Simulation summary

Ag5AuSn2 (space group Amm2) | r2SCAN meta-GGA | mean separation ⟨d⟩ between silver and its 8 closest neighbors 2.940 Å